Calculated properties

HSE06+D3 gives K2WO4 [C2/m] a unit cell volume of 495.9 Å³ and a number of formula units Z of 4.

PET-OMAD-S (machine-learned potential) gives PtHfSi [F4̄3m] a unit-cell volume of 220.4 Å³, a number of atoms in the cell of 12 and a volume per atom of 18.37 Å³.

PBE predicts that Li3Cu3P2 [R3m] has a volume of the unit cell (hexagonal axes) of 289.4 Å³ and a number of atoms in the cell of 24.

SevenNet-0 (machine-learned potential) gives diamond-structure Pb [Fd-3m] a cell volume of 356.3 Å³ and a number of atoms in the cell of 8.

LDA gives HfSiC₂ [R3m] a volume of the conventional unit cell (hexagonal axes) of 152.8 Å³ and a number of atoms in the cell of 12.

HSE06 predicts that CuMg₃N [Pm3̄m] has a unit cell volume of 75.35 Å³ and a number of atoms in the cell of 5.

PBE predicts that β-V₂Zn₂O₇ (remark: doubtful: it relaxed to a cell whose proportions differ from the given one's by over 8%) has a volume of the conventional unit cell (22 atoms) of 287.1 Å³.

r2SCAN predicts that Pb3HfTi2O9 [P4/mmm] has a unit cell volume of 191.2 Å³, a number of atoms in the cell of 15 and a volume per atom of 12.75 Å³.

r2SCAN predicts that GdBO₃ [Pnma] has a volume of the unit cell of 331.2 Å³ and a number of atoms in the cell of 20.

PBEsol predicts that LaGe2TaO8 [I-4m2] has a cell volume V (Z = 2) of 305.9 Å³ and a volume per atom of 12.75 Å³.

PET-OMat-S (machine-learned potential) gives Bi₃Sn₃Th₂ [R3̄m] a volume of the conventional unit cell (hexagonal axes, 24 atoms) of 698.3 Å³.

r2SCAN+rVV10 predicts that BaSrMg4N4 [P-3m1] has a cell volume V of 148.6 Å³ and a number of formula units Z of 1.

PBEsol gives WIr3 [Pm-3m] a unit cell volume of 57.28 Å³ and a number of atoms in the cell of 4.

PBEsol predicts that In₂GeTe₄ [I4̄m2] has a unit cell volume (Z = 2) of 410.5 Å³.

r2SCAN gives AgPtK [Imma] a volume of the unit cell (Z = 4) of 253.6 Å³ and a volume per atom of 21.13 Å³.

r2SCAN predicts that MnNb₂Ta₅ [Pbam] has a volume of the unit cell (Z = 2) of 279.8 Å³.

r2SCAN predicts that TaC [P63/mmc] has a volume of the unit cell of 52.39 Å³ and a number of atoms in the cell of 4.

PBEsol gives MgCd3O4 [Cmc21] a unit cell volume of 478.8 Å³ and a number of atoms in the cell of 32.

PBEsol gives Pt₆CrMn [P4/mmm] a unit-cell volume (8 atoms) of 115.5 Å³.

LDA predicts that ZnMgK₂F₆ [Fm3̄m] has a conventional cell volume of 487.8 Å³, a number of formula units Z of 4 and a volume per atom of 12.19 Å³.

PBEsol gives Sc₄YN₅ [C2/m] a volume of the unit cell of 235.7 Å³ and a number of formula units Z of 2.

r2SCAN+D3(BJ) predicts that C6F15P [R-3] has a cell volume V (hexagonal axes) of 1649 Å³ and a number of formula units Z of 6.

r2SCAN+rVV10 gives CsSe₄S₅ [P1̄] a volume of the conventional unit cell of 1192 Å³, a number of formula units Z of 4 and a volume per atom of 29.80 Å³.

r2SCAN+U predicts that γII-MnLi₂SiO₄ has a unit cell volume of 337.9 Å³, a number of formula units Z of 4 and a volume per atom of 10.56 Å³.